Simulation summary

Hf₃Pd₂CuInSn₂ (P3m1, no. 156) by r2SCAN meta-GGA → unit cell volume (Z = 1) 185.2 Å³
LaWO3 (R-3c) by r2SCAN meta-GGA → unit cell volume (hexagonal axes, 30 atoms) 390.3 Å³
BaSrSnTiO6 (Pmmm) by WC → unit cell volume 131.1 Å³, number of atoms in the cell 10, volume per atom 13.11 Å³
CrFe₅Ga₂ (I4/mmm, no. 139) by r2SCAN meta-GGA (remark: doubtful: it relaxed to a cell whose proportions differ from the given one's by over 8%) → unit cell volume 196.9 Å³, number of atoms in the cell 16
IrPb (Cmcm) by DFT-LDA → unit cell volume (Z = 4) 161.6 Å³
BiTlF₆ (R-3, no. 148) by GGA-PBEsol → unit cell volume (hexagonal axes) 464.6 Å³, number of atoms in the cell 24, volume per atom 19.36 Å³
ZnSiO₃ (R3c, no. 161) by PET-OMat-S (machine-learned potential) → unit cell volume (hexagonal axes) 260.7 Å³, number of formula units Z 6
Zr₃Mn₄Si₄ (Immm, no. 71) by r2SCAN meta-GGA → unit cell volume (Z = 2) 342.8 Å³, volume per atom 15.58 Å³
La₆AsP₃Se₂ (C2, no. 5) by HSE06 hybrid DFT → unit cell volume (Z = 2) 672.5 Å³
CsInBr2 (R-3m) by rev-vdW-DF2 → unit cell volume (hexagonal axes) 507.5 Å³, number of formula units Z 3, volume per atom 42.29 Å³
GaAsO₄ (C222₁, no. 20) by r2SCAN meta-GGA → unit cell volume (24 atoms) 356.1 Å³
YAg₂Al₂ (I4/mmm, no. 139) by GGA-PBEsol → unit cell volume 195.5 Å³, number of atoms in the cell 10
K₂TaNbO₆ (R3, no. 146) by HSE06 hybrid DFT → unit cell volume (hexagonal axes) 458.7 Å³, number of formula units Z 3
Pb₂Nb₃O₉ (P4/mmm, no. 123) by r2SCAN meta-GGA → unit cell volume (Z = 1) 192.6 Å³, volume per atom 13.76 Å³
Hf₃Sn (I4/mmm, no. 139) by r2SCAN+rVV10 → unit cell volume 172.1 Å³, number of atoms in the cell 8
Ba₂HfO₄ (I4/mmm, no. 139) by SevenNet-l3i5 (machine-learned potential) → unit cell volume (14 atoms) 239.7 Å³
PdPtNi₆ (P4/mmm, no. 123) by EAM (force field) → unit cell volume (Z = 1) 93.70 Å³, volume per atom 11.71 Å³
Pt₈Ni (I4/mmm, no. 139) by PET-OMat-S (machine-learned potential) → unit cell volume 272.5 Å³, number of formula units Z 2
W2IrRu (I4/mmm) by vdW-DF-cx → unit cell volume 118.2 Å³, number of atoms in the cell 8, volume per atom 14.78 Å³
BaNi2GaSi (I4mm) by DFT-LDA → unit cell volume 181.7 Å³, number of formula units Z 2
NiS6F2 (P-1) by rev-vdW-DF2 → unit cell volume (9 atoms) 167.6 Å³
BaZnNF (P4/nmm, no. 129) by GGA-PBE → unit cell volume (8 atoms) 131.7 Å³, volume per atom 16.46 Å³
La2TiN2Te2 (I4/mmm) by SCAN+rVV10 → unit cell volume 298.8 Å³, number of atoms in the cell 14
Sr₃Sc₄O₉ (R3, no. 146) by GGA-PBE → unit cell volume (hexagonal axes, Z = 3) 671.0 Å³
YSc₂N₃ (Immm, no. 71) by WC → unit cell volume (12 atoms) 146.6 Å³
Ca₄Zn₂NiRu₃ (Cm, no. 8) by HISS → unit cell volume 409.6 Å³, number of atoms in the cell 20, volume per atom 20.48 Å³
La₆Co₂Pd (P-31m, no. 162) by r2SCAN meta-GGA → unit cell volume 297.7 Å³, number of formula units Z 1
Bi4As2Se3 (P-3m1) by r2SCAN+D3(BJ) → unit cell volume (Z = 1) 251.3 Å³, volume per atom 27.93 Å³
CdZn2SSe2 (C222) by Stillinger-Weber (force field) → unit cell volume 266.5 Å³, number of atoms in the cell 12
SrZrO₃ (R-3c, no. 167) by r2SCAN meta-GGA → unit cell volume (hexagonal axes, 30 atoms) 418.5 Å³
TiO₂ (P3₂21, no. 154) by DFT-LDA → unit cell volume 171.8 Å³, number of atoms in the cell 9
WMoSe₃S (P3m1, no. 156) by MACE-MPA-0+D3(BJ) (machine-learned potential) → unit cell volume 119.0 Å³, number of formula units Z 1